DFT results

PBE-D3(BJ) gives ATS-type SiO2 at 380 K and 1 bar an excess energy over the quartz structure of 10.2 kJ/mol per T.